* antifluorite Na2Se (Fm-3m): RPBE calculated lowest direct bandgap 2.122 eV
* Be1 Se2 Zn1 (R3m), +0.5% (0001) biaxial strain: WC calculated lowest direct bandgap 2.199 eV
* Cl6 Cs1 K1 Sn1 (F-43m), (110) slab, film thickness 7.4 Å: HSE06@PBE calculated lowest direct bandgap 4.074 eV
* Al1 As1 In2 P2 (I-4m2): HSE06@PBE calculated lowest direct bandgap 1.614 eV
* Hf1 O4 Sn1 (I41/amd): DFT (PBE) calculated lowest direct bandgap 2.620 eV
* Zn8S7Se (P3m1): DFT (PBE) calculated lowest direct bandgap 1.844 eV
* ordered Ga0.25Al0.75As (R3m): HSE06+D3(BJ) calculated lowest direct bandgap 2.107 eV; vs observed: Ga0.25Al0.75As (alloy, F-43m): smallest direct gap 2.42 eV (300 K, Schottky barrier photoresponse)
* Al2 Cd1 O4 (Fd-3m), lattice parameters set to ZnAl2O4 values: GLLB-SC calculated lowest direct bandgap 5.671 eV
* zinc-blende InP (F-43m), -2% biaxial strain in the (110) plane: GLLB-SC calculated lowest direct bandgap 1.472 eV; vs observed: unstrained InP (F-43m): band gap 1.35 eV (300 K)
* Cd3Mg3S5Se (Pmm2): HSEsol calculated lowest direct bandgap 1.917 eV
* hexagonal ZnS, at 7.5 gigapascals: r2SCAN meta-GGA calculated lowest direct bandgap 3.174 eV; vs observed: ZnS (2H, P63mc) at ambient pressure: band gap 3.91 eV (2 K, gap at Gamma)
* GeSi3 (P3m1), +2.4% biaxial strain in the (0001) plane, other dimensions held: GW (G0W0 from PBE) calculated lowest direct bandgap 0.804 eV
* zinc-blende CdTe (F-43m), +0.5% biaxial strain in the (001) plane: HSE06@PBE calculated lowest direct bandgap 1.407 eV; vs observed: unstrained CdTe (cubic, F-43m): band gap 1.44 eV (direct)
* marcasite-type FeSe2 (Pnnm): GW (G0W0 from PBE) calculated lowest direct bandgap 0.942 eV
* zinc-blende AlP (F-43m): B3LYP calculated lowest direct bandgap 4.803 eV; vs observed: smallest direct gap 3.62 eV
* Pt1 Si1 Ti1 (F-43m): vdW-DF-cx calculated lowest direct bandgap 1.766 eV